First-principles data

Ti3InN [Pm-3m] by DFT (r2SCAN) → Ti–N nearest-neighbor distance 2.10 Å, Ti–In nearest-neighbor distance 2.97 Å
tetragonal Na₂NpCl₆ [#136] by r2SCAN+rVV10 → Np–Cl nearest-neighbor distance 2.61 Å, Na–Cl nearest-neighbor distance 2.75 Å
rhombohedral Th₈Co₃IrSe₄ [#166] by r2SCAN+rVV10 → Th–Co nearest-neighbor distance 2.77 Å, Th–Ir nearest-neighbor distance 2.83 Å, Th–Se nearest-neighbor distance 3.10 Å
C15H15BrN4 [P21/m] by r2SCAN+rVV10 → C–H nearest-neighbor distance 1.07 Å, C–N nearest-neighbor distance 1.32 Å, nearest-neighbour C–C distance 1.35 Å, H–Br nearest-neighbor distance 2.50 Å
NiPt4Au [P4/mmm] by DFT (r2SCAN) → Ni–Pt nearest-neighbor distance 2.60 Å, nearest-neighbour Au–Au distance 2.77 Å, nearest-neighbour Pt–Pt distance 2.77 Å
orthorhombic Ti₂NbMn₂ [#63] by DFT (r2SCAN) → Ti–Mn nearest-neighbor distance 2.48 Å, Nb–Mn nearest-neighbor distance 2.53 Å
cubic TiPdAgAl [#216] by DFT (r2SCAN) → Pd–Al nearest-neighbor distance 2.73 Å, Ti–Ag nearest-neighbor distance 2.73 Å, Ti–Pd nearest-neighbor distance 2.73 Å
LaRh2Ga5 [Immm] by DFT (r2SCAN) → Rh–Ga nearest-neighbor distance 2.36 Å, La–Ga nearest-neighbor distance 3.35 Å
monoclinic Tl₂Te₂Se₃ [#12] by r2SCAN+rVV10 → Te–Se nearest-neighbor distance 2.67 Å, Tl–Se nearest-neighbor distance 3.18 Å
HfTi4In3 [P4/mmm] by DFT (r2SCAN) → Hf–In nearest-neighbor distance 2.97 Å, nearest-neighbour In–In distance 2.97 Å, nearest-neighbour Ti–Ti distance 2.97 Å
tetragonal CeCdPa₂O₈ [#119] by DFT (r2SCAN) → Pa–O nearest-neighbor distance 2.29 Å, Ce–O nearest-neighbor distance 2.35 Å, Cd–O nearest-neighbor distance 2.41 Å
orthorhombic FeGaGe [#70] by DFT (r2SCAN) → nearest-neighbour Fe–Fe distance 2.47 Å, Fe–Ga nearest-neighbor distance 2.48 Å, Fe–Ge nearest-neighbor distance 2.54 Å
Ba4Cu2O7 [P21/c] by DFT (r2SCAN) → Cu–O nearest-neighbor distance 1.81 Å, Ba–O nearest-neighbor distance 2.65 Å
Y5ZrRh6 [Immm] by DFT (r2SCAN) → Zr–Rh nearest-neighbor distance 2.82 Å, Y–Rh nearest-neighbor distance 2.89 Å
Cd3PAt3 [Pm] by r2SCAN+rVV10 → Cd–P nearest-neighbor distance 2.48 Å, Cd–At nearest-neighbor distance 2.88 Å
SbP4O12 [P-1] by DFT (r2SCAN) → P–O nearest-neighbor distance 1.44 Å, Sb–O nearest-neighbor distance 1.95 Å